DFT-r2SCAN predicts that PtCu6Au3 [P2_1/m] has an unscreened plasma frequency of 6.09 eV, a Fermi-surface rms average of vF of 8.28 ×10⁵ m/s, an electrical resistivity times electron MFP of 11.4 ×10⁻¹⁶ Ω m², a lowest plasma frequency ωp of 5.46 eV, a largest principal value of ωp of 6.56 eV and a ρλ product along the best axis of 9.88 ×10⁻¹⁶ Ω m².
DFT-r2SCAN gives Hf3Rh4Al [P4/mmm] an unscreened plasma frequency of 4.89 eV, a Fermi-surface rms average of vF of 5.08 ×10⁵ m/s, an electrical resistivity times electron MFP of 10.8 ×10⁻¹⁶ Ω m², a lowest plasma frequency ωp of 2.90 eV, a largest principal value of ωp of 5.63 eV and a ρλ product along the best axis of 8.46 ×10⁻¹⁶ Ω m².
DFT-r2SCAN predicts that WRu5 [Amm2] has an unscreened plasma frequency of 6.20 eV, a Fermi-surface rms average of vF of 4.87 ×10⁵ m/s, an electrical resistivity times electron MFP of 6.79 ×10⁻¹⁶ Ω m², a lowest plasma frequency ωp of 4.98 eV, a largest principal value of ωp of 7.14 eV and a ρλ product along the best axis of 5.11 ×10⁻¹⁶ Ω m².
r2SCAN+rVV10 predicts that La6Bi3Te2Se [C2/m] has an unscreened plasma frequency of 3.07 eV, a Fermi-surface rms average of vF of 5.20 ×10⁵ m/s, an electrical resistivity times electron MFP of 28.3 ×10⁻¹⁶ Ω m², a lowest plasma frequency ωp of 2.91 eV, a largest principal value of ωp of 3.33 eV and a ρλ product along the best axis of 24.5 ×10⁻¹⁶ Ω m².
DFT-r2SCAN predicts that TaPd6Te [P4/mmm] has an unscreened plasma frequency of 3.86 eV, a Fermi-surface rms average of vF of 4.46 ×10⁵ m/s, an electrical resistivity times electron MFP of 16.3 ×10⁻¹⁶ Ω m², a lowest plasma frequency ωp of 3.67 eV, a largest principal value of ωp of 3.95 eV and a ρλ product along the best axis of 16.2 ×10⁻¹⁶ Ω m².
DFT-r2SCAN predicts that Ti6RhZn5 [Immm] has an unscreened plasma frequency of 1.76 eV, a Fermi-surface rms average of vF of 1.82 ×10⁵ m/s, an electrical resistivity times electron MFP of 31.4 ×10⁻¹⁶ Ω m², a lowest plasma frequency ωp of 1.34 eV, a largest principal value of ωp of 2.12 eV and a ρλ product along the best axis of 22.5 ×10⁻¹⁶ Ω m².
DFT-r2SCAN predicts that PrAgPb [P6_3mc] has an unscreened plasma frequency of 1.58 eV, a Fermi-surface rms average of vF of 4.30 ×10⁵ m/s, an electrical resistivity times electron MFP of 104 ×10⁻¹⁶ Ω m², a lowest plasma frequency ωp of 1.10 eV, a largest principal value of ωp of 1.77 eV and a ρλ product along the best axis of 88.6 ×10⁻¹⁶ Ω m².
DFT-r2SCAN gives LaB2C [Pbam] an unscreened plasma frequency of 2.73 eV, a Fermi-surface rms average of vF of 4.18 ×10⁵ m/s, an electrical resistivity times electron MFP of 29.6 ×10⁻¹⁶ Ω m², a lowest plasma frequency ωp of 2.55 eV, a largest principal value of ωp of 2.89 eV and a ρλ product along the best axis of 27.9 ×10⁻¹⁶ Ω m².
DFT-r2SCAN gives Y5CSe4 [I4/m] an unscreened plasma frequency of 4.34 eV, a Fermi-surface rms average of vF of 6.16 ×10⁵ m/s, an electrical resistivity times electron MFP of 16.7 ×10⁻¹⁶ Ω m², a lowest plasma frequency ωp of 4.05 eV, a largest principal value of ωp of 4.85 eV and a ρλ product along the best axis of 14.7 ×10⁻¹⁶ Ω m².
DFT-r2SCAN gives ScPt12Sn3 [P4/mmm] an unscreened plasma frequency of 2.21 eV, a Fermi-surface rms average of vF of 2.71 ×10⁵ m/s, an electrical resistivity times electron MFP of 30.1 ×10⁻¹⁶ Ω m², a lowest plasma frequency ωp of 1.72 eV, a largest principal value of ωp of 2.41 eV and a ρλ product along the best axis of 25.8 ×10⁻¹⁶ Ω m².
r2SCAN+U predicts that Yb2CoRuO6 [P-1] has an unscreened plasma frequency of 0.67 eV, a Fermi-surface rms average of vF of 0.43 ×10⁵ m/s, an electrical resistivity times electron MFP of 51.7 ×10⁻¹⁶ Ω m², a lowest plasma frequency ωp of 0.34 eV, a largest principal value of ωp of 0.86 eV and a ρλ product along the best axis of 33.2 ×10⁻¹⁶ Ω m².
DFT-r2SCAN predicts that La6AgGa2 [Immm] has an unscreened plasma frequency of 1.57 eV, a Fermi-surface rms average of vF of 1.85 ×10⁵ m/s, an electrical resistivity times electron MFP of 40.6 ×10⁻¹⁶ Ω m², a lowest plasma frequency ωp of 1.47 eV, a largest principal value of ωp of 1.64 eV and a ρλ product along the best axis of 37.5 ×10⁻¹⁶ Ω m².